DFT results

Crystal; Space group; Theory; Result
Hf2NbSb; P4/mmm; rVV10; "cell volume 85.33 Å³; number of formula units Z 1"
AlMnCu2 Heusler alloy; Fm-3m, no. 225; PET-OMat (a learned potential that was trained on PBE), at its own relaxed structure and not DFT's; "unit cell volume (Z = 4) 207.8 Å³; volume per atom 12.99 Å³"
cubic TcSi; Pm-3m, no. 221; r²SCAN; unit-cell volume (Z = 1) 25.60 Å³
trigonal ThO2 (thoria); P-3m1, no. 164; HSE; "unit cell volume 69.87 Å³; number of formula units Z 1"
tetragonal Sn2PdNa2; I41/amd, no. 141; r²SCAN; "conventional cell volume 459.2 Å³; number of formula units Z 4; volume per atom 22.96 Å³"
hexagonal Hf2Se (dihafnium selenide); P63/mmc, no. 194; r²SCAN; "volume of the unit cell (6 atoms) 125.3 Å³; volume per atom 20.88 Å³"
tetragonal U2GeAsTe2; P42/mmc, no. 131; r²SCAN; "volume of the unit cell 310.2 Å³; number of atoms in the cell 12"
LaGeBO5; P3121; r²SCAN; "cell volume 291.8 Å³; number of formula units Z 3; volume per atom 12.16 Å³"
hexagonal SnCuZr; P63mc, no. 186; r²SCAN; conventional cell volume (Z = 2) 112.6 Å³
monoclinic TaO(PO4) (tantalum oxyphosphate); C2/c, no. 15; r²SCAN; "unit-cell volume 355.6 Å³; number of atoms in the cell 28; volume per atom 12.70 Å³"
orthorhombic InBiSb2S6; Imm2, no. 44; r²SCAN; "volume of the unit cell 476.4 Å³; number of formula units Z 2"
antiperovskite Na3SeH; -; r²SCAN; "cell volume V (5 atoms) 91.03 Å³; volume per atom 18.21 Å³"